Simulation summary

- Ag2PdCl6 in P-31m: the learned potential PET-MAD ΔE from this crystal to the lowest-energy alternative found by structure search -24 meV per atom